Calculations on monoclinic NiSi2P3 [Cm, monoclinic] with PBEsol, quasi-harmonic to first order, at constant pressure, with the electrons' part, if any yield a PBEsol specific heat at constant pressure at room temperature of 124.2 J/(mol K).
Calculations on orthorhombic HoPd5Ge3 [Amm2, orthorhombic] with PBEsol, quasi-harmonic to first order, at constant pressure, with the electrons' part, if any yield a PBEsol specific heat at constant pressure at room temperature of 225.9 J/(mol K).
Calculations on cubic HoTl [Pm-3m, cubic] with PBEsol, quasi-harmonic to first order, at constant pressure yield a PBEsol specific heat at constant pressure at room temperature of 51.8 J/(mol K).
With PBEsol, quasi-harmonic to first order, at constant pressure, we obtain for cubic ZnAl7 [Fm-3m, cubic] a PBEsol specific heat at constant pressure at room temperature of 194.4 J/(mol K).
With PBEsol, quasi-harmonic to first order, at constant pressure, we obtain for rock salt holmium arsenide (HoAs) a PBEsol specific heat at constant pressure at room temperature of 48.8 J/(mol K).
Calculations on NaBiTe2 [R-3m] with PBEsol, quasi-harmonic to first order, at constant pressure, with the electrons' part, if any yield a PBEsol specific heat at constant pressure at room temperature of 101.2 J/(mol K).
Calculations on TaH2 [P63mc] with PBEsol, quasi-harmonic to first order, at constant pressure yield a PBEsol specific heat at constant pressure at room temperature of 31.8 J/(mol K).
With PBEsol, quasi-harmonic to first order, at constant pressure, with the electrons' part, if any, we obtain for cubic Hg4SbTe3 [P-43m, cubic] a PBEsol specific heat at constant pressure at room temperature of 199.2 J/(mol K).